DFT results

DFT (PBE) predicts that perovskite gadolinium scandate has a unit cell volume of 256.0 Å³ and a number of atoms in the cell of 20. r2SCAN meta-GGA gives ordered Ge₀.₅Sn₀.₅S₀.₅Se₀.₅ in R3m a unit cell volume (hexagonal axes, 12 atoms) of 297.6 Å³ and a volume per atom of 24.80 Å³. r2SCAN+SOC gives BaCaCuAg in Amm2 a unit cell volume (Z = 2) of 239.3 Å³. PW91 predicts that MgCd2Te3 in P3m1 has a unit cell volume of 210.9 Å³ and a number of formula units Z of 1. HSE06 hybrid DFT predicts that CaFeCoSiP in Imm2 has a unit cell volume of 141.9 Å³ and a number of formula units Z of 2. rVV10 predicts that TiAlI₆ in R3 has a unit cell volume (hexagonal axes) of 858.8 Å³ and a number of formula units Z of 3. r2SCAN+D3(BJ) predicts that I₂BrF in C2/m has a unit cell volume of 542.3 Å³ and a number of atoms in the cell of 16. r2SCAN meta-GGA predicts that Ac2Ge3 in I-42d has a unit cell volume (40 atoms) of 1168 Å³ and a volume per atom of 29.21 Å³.